Simulation summary

Within r²SCAN, Ir3PtGa4 (No. 123) is found to have a D(E) averaged from about 0.4 eV below to about 0.4 eV above EF of 0.233 states/eV per atom. Within r²SCAN, Sr13Pt2 (No. 2) is found to have a bulk elastic modulus of 14 GPa. amorphous arsenic-sulfur (26 at.% As and 74 at.% S) was studied in r2SCAN+rVV10 (remark: a learned potential made the glass; this method failed its lab check; its conductivities tend to be low), where its AF thermal conductivity at room temperature equals 0.174 W/(m K) and its thermal diffusivity a (T = 300 K) equals 0.125 mm²/s. Within r²SCAN, FePt2 (No. 12) is found to have a DOS at EF with SOC of 0.75 per eV per atom and an E_coh (SOC) of 5.19 eV atom⁻¹. Within HSE06+BSE, Li2O (P42/mnm) (-3.6% biaxial strain in the (110) plane, other dimensions held) is found to have a binding energy of the lowest Q = 0 exciton of 0.660 eV and a refractive index at λ = 589 nm from the Bethe–Salpeter equation of 1.840. When unstrained Li2O (Fm-3m) is measured, the refractive index is 1.64 (at 590 nm). ordered Zn0.5Cd0.5Sn2O3 (No. 6) (under 2.5 GPa pressure) was studied in r²SCAN, where its volume equals 16.7 Å^3/atom. MnPt6Sb (P4/mmm) was studied in r²SCAN, where its modulus of the antimony nuclear quadrupole coupling e²Qq/h equals 33.9 MHz and its highest Sb NQR frequency equals 10.2 MHz. In2AlGaN3As (No. 156) ((1+1) SL) was studied in GGA-PBEsol, where its D(E) averaged from about 0.4 eV below to about 0.4 eV above EF equals 0.085 states/eV per atom.